1. Sr2HfZrO6 in P4/mmm: DFT (PBE) cell volume V (10 atoms) 143.6 Å³
2. Au8NbTa in Cmmm, #65: HSE06 hybrid DFT cell volume V 349.4 Å³, number of formula units Z 2, volume per atom 17.47 Å³
3. Fe2LuO4 in R-3m, #166: optB86b-vdW cell volume V (hexagonal axes) 252.4 Å³, number of atoms in the cell 21
4. Cu2PbS2 in I4/mmm, #139: DFT (PBEsol) cell volume V (10 atoms) 172.6 Å³